According to DFT-r2SCAN, Rh6MoSc [P4/mmm] has a cell volume V of 114.9 Å³ and a number of atoms in the cell of 8.

At the PBE+D3(BJ) level, WTaS2Se2 [P3m1] shows a unit cell volume of 115.8 Å³ and a number of formula units Z of 1.

According to DFT-r2SCAN, PdLaLiGe2 [I-4m2] has a unit cell volume (Z = 2) of 193.6 Å³ and a volume per atom of 19.36 Å³.

At the DFT-PBEsol level, Cu3Au [P-6m2] shows a unit-cell volume (4 atoms) of 53.40 Å³.

According to PBE+D3(BJ), InBP2 [P3m1] has a conventional cell volume (12 atoms) of 189.1 Å³.

According to r2SCAN+rVV10, ThSi [Pnma] has a cell volume V (8 atoms) of 193.4 Å³ and a volume per atom of 24.17 Å³.

At the DFT-HSE06 level, La3LiSiS7 [P6_3] shows a volume of the unit cell (Z = 2) of 535.7 Å³.

At the DFT-r2SCAN level, Ga12Y4Ge [Im-3m] shows a unit-cell volume of 660.6 Å³ and a number of atoms in the cell of 34.

According to DFT-r2SCAN, ZnLu2GeO6 [P2_1/c] has a unit-cell volume (20 atoms) of 215.2 Å³.

According to optB88-vdW, Zn2Sr3Ca [P4mm] has a conventional cell volume of 207.3 Å³ and a number of formula units Z of 1.

At the MACE-MPA-0 (machine-learned potential) level, C54 TiGe2 [Fddd] shows a volume of the conventional unit cell (24 atoms) of 385.1 Å³.

According to DFT-HSE06, CuIr2Mg6 [P-3m1] has a unit cell volume (Z = 1) of 148.9 Å³.

According to DFT-r2SCAN, Rh2MnYLa [Pmmm] has a unit cell volume (Z = 2) of 213.7 Å³.

At the SevenNet-0+D3(BJ) (machine-learned potential) level, InBa2SbSe5 [Cmc2_1] shows a unit-cell volume (Z = 4) of 1074 Å³.

At the DFT-PBE level, TaScO4 [P2_1] shows a unit cell volume (12 atoms) of 134.1 Å³ and a volume per atom of 11.17 Å³.

At the RPBE level, B2 AlRh shows a unit cell volume (Z = 1) of 27.37 Å³.